NaScBe4P4 in P-3m1 by r2SCAN -> density 2.50 g/cm³, energy above competing phases -26 meV/atom, cohesive energy 4.09 eV/atom
orthorhombic K2Cu(CO3)2 in Fdd2, no. 43 by r2SCAN -> density 2.82 g/cm³, energy above competing phases -45 meV/atom, cohesive energy 5.06 eV/atom; vs experiment: density = 2.79 g/cm³ (single crystal)
rhombohedral FeVF6 in R-3, no. 148 by r2SCAN+U -> density 3.66 g/cm³, energy above competing phases 1 meV/atom
ScZrPt2In in P42/mnm by r2SCAN -> density 11.06 g/cm³, energy above competing phases -6 meV/atom, cohesive energy 5.80 eV/atom, states at Fermi level 0.62 per eV per atom
hexagonal K2RuTaO6 in P6_3/mmc, no. 194 by r2SCAN -> density 5.86 g/cm³, cohesive energy 5.47 eV/atom
monoclinic KMn2F6 in C2, no. 5 by r2SCAN -> density 3.28 g/cm³, energy above competing phases 31 meV/atom, cohesive energy 4.34 eV/atom
orthorhombic TlVO2F2 in Pmc2_1, no. 26 by r2SCAN -> density 6.02 g/cm³, energy above competing phases 22 meV/atom, cohesive energy 4.81 eV/atom
orthorhombic LuYCl6 in Amm2, no. 38 by r2SCAN+rVV10 -> density 4.25 g/cm³, energy above competing phases 8 meV/atom, cohesive energy 4.75 eV/atom